NdAuSb₂ (space group P4/nmm) was studied in r2SCAN+rVV10, where its bulk modulus K equals 79 GPa.

Within r2SCAN+rVV10, SrLa3SbSe4 (space group R3) is found to have a calculated direct gap Eg^dir of 1.47 eV.